Computed values

Crystal  Space group  Case  Functional  Remark  Result  experimental value
L10 CoPt  -  dilute limit of Mg doping  DFT (r2SCAN)  it replaces Co; with a chemical potential of -0.1 eV for the replaced atom  heat of solution from its element -1.36 eV  -
BaTcO4I  #12  -  r²SCAN+rVV10  -  volume 24.0 Å³ per atom  -
CuGa5Te8  #111  for T = 600 K  r²SCAN+rVV10  -  lattice thermal conductivity 2.3 W/(m K); isotopically pure lattice thermal conductivity 2.3 W/(m K); lattice thermal conductivity in 100 nm grains 1.6 W/(m K); lattice thermal diffusivity 1.6 mm²/s; isochoric heat capacity 1.38 MJ/(m³ K); heat capacity weighted anharmonic linewidth percent of frequency 2.9  -
Fe8Co2Ga  #12  -  DFT (r2SCAN)  -  shear modulus 87.7 GPa; Young's modulus 225 GPa; Poisson ratio 0.29; density 8.13 g/cm³; hydrostatic bulk modulus 175 GPa; universal anisotropy index 1.4  -
TiO2  #62  -  DFT (r2SCAN)  -  energy above hull 67 meV/atom; cohesive energy 6.71 eV/atom; density 2.69 g/cm³  TiO2 (phase not stated): cohesive energy = 1913 kJ/mol (atomisation enthalpy at 298 K), density = 4.26 g/cm³
C8H11Cl2NPtSe  #2  -  r²SCAN+rVV10  -  hole mass (at 6° from a) 48 m_e  -
Al8SbAs7  #216  -  DFT (r2SCAN)  -  mean Bader basin volume (Al) 7.7 Å³; mean Bader basin volume (Sb) 44.3 Å³; mean Bader basin volume (As) 39.0 Å³  -
YRu2Ge2  #139  -  DFT (r2SCAN)  -  highest phonon energy 37 meV  -